{"formula": "cubic Au (111) on orthorhombic MgB₄ (100)", "xc": "r2SCAN+rVV10", "remark": "this method failed a lab check: work of separation", "work of separation [J/m²]": 1.63}
{"formula": "AgCu3", "sg": "Pmmm", "xc": "DFT-r2SCAN", "remark": "doubtful", "mean Fermi velocity [10⁵ m/s]": 9.822}